Computed values

PBEsol+DMFT run on VWAl (I4mm) finished: γ = 4.563 mJ/(mol K²)
r²SCAN run on olivine-type calcium thiosilicate (Ca2SiS4) finished: heat capacity Cv at 50 K = 33.6 J/(mol K), heat capacity Cv at 100 K = 83.3 J/(mol K), heat capacity Cv at 200 K = 133.7 J/(mol K), heat capacity Cv at 298 K = 152.6 J/(mol K), heat capacity Cv at 600 K = 168.7 J/(mol K), heat capacity Cv at 1000 K = 172.2 J/(mol K)
r2SCAN+rVV10 run on amorphous arsenic-sulfur (42 at.% As and 58 at.% S) (remark: a learned potential made the glass) finished: vibrational contribution to the entropy at 300 K = 4.13 k_B per atom, E_ZPE = 36.9 meV per atom
PBEsol+DMFT run on D019 Ti3In (P63/mmc), -0.5% biaxial strain parallel to (0001) finished: γ = 11.952 mJ/(mol K²)
r²SCAN run on Ba2PaO4 (Pbam) finished: vib. entropy (50 K) = 21.7 J/(mol K), vib. entropy (100 K) = 65.8 J/(mol K), vib. entropy (200 K) = 144.2 J/(mol K), vib. entropy (298 K) = 203.0 J/(mol K), vib. entropy (600 K) = 317.1 J/(mol K), vib. entropy (1000 K) = 404.6 J/(mol K)
r2SCAN+rVV10 run on CsGdMnSe3 (Cmcm) finished: vib. entropy (50 K) = 44.4 J/(mol K), vib. entropy (100 K) = 108.6 J/(mol K), vib. entropy (200 K) = 197.4 J/(mol K), vib. entropy (298 K) = 253.8 J/(mol K), vib. entropy (600 K) = 356.4 J/(mol K), vib. entropy (1000 K) = 432.6 J/(mol K)
PBEsol+DMFT run on L21 NbCo2Al finished: γ = 25.556 mJ/(mol K²)
r2SCAN+U run on TiV2O4 (Fd-3m) finished: heat capacity Cv at 50 K = 10.5 J/(mol K), heat capacity Cv at 100 K = 44.1 J/(mol K), heat capacity Cv at 200 K = 102.2 J/(mol K), heat capacity Cv at 298 K = 132.3 J/(mol K), heat capacity Cv at 600 K = 161.7 J/(mol K), heat capacity Cv at 1000 K = 169.4 J/(mol K)